NaLi2CrF6 in R3 was studied in r²SCAN+U, where its energy above hull equals 23 meV/atom and its density equals 3.13 g/cm³.

Li2PaBr6 in P-31m was studied in HSE06, where its computed least direct gap equals 3.33 eV.

Within r2SCAN, Ca3AgGa3Si2 in P-62m is found to have an electrons per atom (filled shells, Ag 4d) of 9.7, a band centre from the Fermi level (filled shells, Ag 4d) of -5.42 eV, an electrons per atom (filled shells, Ga 4s) of 1.3, a band centre from the Fermi level (filled shells, Ga 4s) of -6.36 eV, an electrons per atom (filled shells, Ga 4p) of 2.5 and a band centre from the Fermi level (filled shells, Ga 4p) of -3.03 eV.

Within r²SCAN+rVV10, AgBi2InSe5 in Cmc21 is found to have an electrons per atom (filled shells, Ag 4d) of 9.8, a band centre from the valence band top (filled shells, Ag 4d) of -3.60 eV, an electrons per atom (filled shells, Bi 6s) of 1.9, a band centre from the valence band top (filled shells, Bi 6s) of -10.84 eV, an electrons per atom (filled shells, Bi 6p) of 2.3 and an electrons per atom (filled shells, In 5s) of 1.0.

AgSnGaF6 in P312 (at a pressure of 15 GPa) was studied in LDA, where its computed band gap equals 2.14 eV.

Within r2SCAN, Zn2ZrMo4N8 in P2/c (temperature: 300) is found to have a lattice thermal conductivity in its best direction at 300 K by the Boltzmann equation in r2SCAN of 13.64 W/(m K), a mean lattice thermal conductivity with one isotope of each element at 300 K by the Boltzmann equation in r2SCAN of 11.42 W/(m K), a share of the heat-carrying phonons' scattering that is by four-phonon collisions at 300 K by the Boltzmann equation in r2SCAN of 11.9 %, a free path beyond which half of the heat is carried at 300 K by the Boltzmann equation in r2SCAN of 16.7 nm, a lattice thermal conductivity along a at 300 K by the Boltzmann equation in r2SCAN of 4.72 W/(m K) and a lattice thermal conductivity along b at 300 K by the Boltzmann equation in r2SCAN of 13.06 W/(m K).

NaP4N7 in C2/c was studied in r²SCAN+rVV10, where its volume equals 10.9 Å³/atom.

Within r²SCAN shifted to the HSE06 gap, Sr2DyBiO6 in R-3 (remark: 4f levels left out) is found to have an onset of direct absorption at 1 per μm of 4.22 eV, a computed onset above band gap of 0.34 eV, an onset of direct absorption at 10 per μm of 4.48 eV, a direct absorption at 589 nm of 0.00 per μm and an efficiency of an ideal solar cell 0.5 μm thick by direct absorption of 0.0 %.

Er3Au3Sb4 in I-43d was studied in r2SCAN, where its vibrational free energy (50 K) equals 18 meV/atom, its vibrational free energy (100 K) equals 10 meV/atom, its vibrational free energy (200 K) equals -19 meV/atom, its vibrational free energy (298 K) equals -61 meV/atom, its vibrational free energy (600 K) equals -232 meV/atom and its vibrational free energy (1000 K) equals -520 meV/atom.

Pd4S(100) on a ZnO(11-20) substrate was studied in r²SCAN+rVV10, where its shortest distance across equals 2.18 Å and its interface dipole equals -0.18 eV.

Within r2SCAN, PdCu6Zn in P-6m2 is found to have an interband ε2 (0.5 eV) of 156, an interband ε2 (0.75 eV) of 41, an interband ε2 (1 eV) of 18, an interband ε2 (1.25 eV) of 13, an interband ε2 (1.5 eV) of 14 and an interband ε2 (2 eV) of 14.

Phosphorus substituting for titanium (P(Ti)) in ordered PbZr0.5Ti0.5O3 in R3m was studied in DD-RSH-CAM, where its zero phonon line (hole capture at charge 0) equals 2.91 eV, its relaxation energy (hole capture at charge 0) equals 0.86 eV, its mean phonon energy (hole capture at charge 0) equals 78 meV, its classical barrier to nonradiative capture (hole capture at charge 0) equals 1.22 eV, its emission peak if radiative (hole capture at charge 0) equals 2.05 eV and its emission width at 300 K (hole capture at charge 0) equals 0.64 eV.

A selenium-on-molybdenum antisite (Se(Mo)) in 2H-molybdenum(IV) selenide in P6_3/mmc was studied in HSE06 (remark: further charges may be stable), where its zero phonon line (hole capture at charge -1) equals 0.73 eV, its relaxation energy (hole capture at charge -1) equals 0.04 eV, its emission peak if radiative (hole capture at charge -1) equals 0.69 eV and its emission width at 300 K (hole capture at charge -1) equals 0.11 eV.

La2MgPt6B in R-3m was studied in r2SCAN, where its permittivity at 633 nm (ε1) equals 5.9 and its permittivity at 633 nm (ε2) equals 21.

ordered Mg2.5Zn0.5N2 in Pmmn was studied in r²SCAN with spin–orbit coupling, where its undoped Seebeck coefficient (900 K) equals -557 μV/K.

In2GaP3 in I-4m2 (at 8 GPa) was studied in r²SCANh, where its computed smallest direct gap equals 2.208 eV.